Simulation summary

* GeP (germanium phosphide) (#225): DFT (PBEsol) conventional cell volume 134.1 Å³, number of atoms in the cell 8
* Li31MnO8SCl15 (P4mm): r2SCAN meta-GGA cell volume V (Z = 1) 748.2 Å³
* CdPbSeTe (P3m1): r2SCAN meta-GGA unit cell volume 151.0 Å³, number of atoms in the cell 4
* CaMg3O12Si4 (#5): HSE06 hybrid DFT cell volume V (40 atoms) 437.2 Å³, volume per atom 10.93 Å³
* Al2Cd2F2GeO8Si (#5): r2SCAN meta-GGA conventional cell volume (32 atoms) 349.3 Å³
* CuMo2Rh (#139): DFT-LDA unit-cell volume (8 atoms) 108.9 Å³
* NbSe8Zr3 (#187): rev-vdW-DF2 unit cell volume 286.5 Å³, number of formula units Z 1
* NaTm(SeO4)2 (P-1): r2SCAN meta-GGA cell volume V 311.8 Å³, number of atoms in the cell 24, volume per atom 12.99 Å³
* RuFe (Cm): DFT (PBEsol) (remark: doubtful) unit-cell volume (12 atoms) 140.9 Å³
* InAlO3 (Cm): DFT-LDA conventional cell volume 215.4 Å³, number of formula units Z 4, volume per atom 10.77 Å³
* N3Sc2Y (#63): r2SCAN meta-GGA cell volume 351.3 Å³, number of formula units Z 4, volume per atom 14.64 Å³
* WC-type tantalum nitride: RPBE unit cell volume 22.09 Å³, number of formula units Z 1
* AlIn2Zr3 (#123): r2SCAN meta-GGA unit-cell volume 126.2 Å³, number of formula units Z 1
* Cd2O5S (#15): r2SCAN meta-GGA unit cell volume (64 atoms) 884.5 Å³, volume per atom 13.82 Å³
* Al3CeNi2 (#191): DFT-LDA cell volume 92.17 Å³, number of atoms in the cell 6
* HgO3Zn2 (#4): r2SCAN+rVV10 unit cell volume 157.7 Å³, number of atoms in the cell 12
* Au2GaSb (#187): r2SCAN meta-GGA cell volume V (4 atoms) 85.72 Å³
* Br2Fe2O5Sr3 (#139): DFT-LDA cell volume 367.2 Å³, number of atoms in the cell 24, volume per atom 15.30 Å³
* Ti4Ag3 (I4/mmm): EAM (force field) unit cell volume (14 atoms) 249.0 Å³
* Co7Ni3 (#12): r2SCAN meta-GGA conventional cell volume (20 atoms) 213.2 Å³
* CdCu2O2SiTe2 (#5): SevenNet-0 (machine-learned potential) volume of the unit cell 319.9 Å³, number of atoms in the cell 16, volume per atom 19.99 Å³
* Ni3Cu (Pmm2): EAM (force field) cell volume (Z = 1) 45.00 Å³
* Pt2Al3 (P-3m1): PW91 cell volume V 81.78 Å³, number of atoms in the cell 5
* InScSe2 (#166): r2SCAN+rVV10 cell volume (hexagonal axes) 300.1 Å³, number of formula units Z 3